Calculated properties

ScFBrI [R3m]; vdW-DF-cx; volume of the unit cell (hexagonal axes, 12 atoms) 274.7 Å³
ScY2Li3S3Te3 [P31m]; MS2; volume of the conventional unit cell 306.0 Å³; number of formula units Z 1; volume per atom 25.50 Å³
PtHf2S4Se2 [P3m1]; r²SCAN+D3(BJ); unit cell volume (9 atoms) 199.3 Å³
PtNiGeSi [Pmm2]; PBEsol; volume of the unit cell 54.70 Å³; number of formula units Z 1; volume per atom 13.67 Å³
SnHfO4 [P4/mmm]; PBE; unit cell volume 67.63 Å³; number of atoms in the cell 6
β-MoAg2O4; HSE06; cell volume (Z = 8) 827.7 Å³
AlCu2BS4 [C2]; HSE06; conventional cell volume 261.3 Å³; number of formula units Z 2; volume per atom 16.33 Å³
Pm2Se5 [Cmcm]; r²SCAN+rVV10; volume of the conventional unit cell 676.2 Å³; number of atoms in the cell 28
ZnLaCsTe3 [Cmcm]; r²SCAN+rVV10; cell volume 916.8 Å³; number of formula units Z 4
TaLaON2 [Fmmm]; r²SCAN; unit cell volume 525.2 Å³; number of formula units Z 8
BiPO4 [C2]; PBEsol; volume of the conventional unit cell 158.2 Å³; number of atoms in the cell 12
TaVSi2 [Pmmm]; LDA; volume of the conventional unit cell (4 atoms) 55.41 Å³
Mg2SnCdTe4 [C2/m]; LDA; volume of the unit cell 433.3 Å³; number of formula units Z 2
PdFeF5 [C2/c]; r²SCAN; volume of the conventional unit cell (28 atoms) 373.5 Å³
TaAlO4 [C2/m]; r²SCAN; volume of the unit cell 281.9 Å³; number of formula units Z 4
Cs2NaWF6 [Fm-3m]; PBEsol; volume of the conventional unit cell 677.3 Å³; number of formula units Z 4; volume per atom 16.93 Å³